Computed values

## CdZn4Te4S [I-4]
PBEsol results
bulk modulus: 52 GPa

## ordered TiSi0.5Ge0.5 [Cmmm, #65]
SevenNet-l3i5 (machine-learned potential) results
remark: doubtful: it relaxed to a cell whose proportions differ from the given one's by over 8%
bulk modulus: 93 GPa

## VB2O4 [C2/c]
r2SCAN+U results
bulk modulus: 203 GPa

## SrY2F8 [C2/m, #12]
PET-MAD-S 1.6 (machine-learned potential) results
bulk modulus: 90 GPa

## Cu2MgSiSe3S [Cm, #8]
r2SCAN results
bulk modulus: 70 GPa

## Ag12Ga3Sn [P4/mmm, #123]
PBEsol results
bulk modulus: 105 GPa

## C30H24N4 [P-1, #2]
r2SCAN+rVV10 results
bulk modulus: 11 GPa

## Zr7Bi [Fm-3m, #225]
r2SCAN results
bulk modulus: 95 GPa

## Y4CuAl12 [Im-3m, #229]
r2SCAN results
bulk modulus: 83 GPa

## Sc2TlO4F [C2/m, #12]
r2SCAN results
bulk modulus: 155 GPa

## ZrIrCuIn [F-43m]
PBEsol results
bulk modulus: 170 GPa

## Nb3FeB7 [Cmcm, #63]
r2SCAN results
bulk modulus: 294 GPa